According to Hartree-Fock, ordered Zn₀.₅Cd₀.₅Te in P4̄m2 (remark: doubtful: it includes the strain energy of another functional's geometry) has an energy of mixing ΔE_mix (reference states: CdTe and ZnTe, both in space group F4̄3m) of 10.26 meV/atom.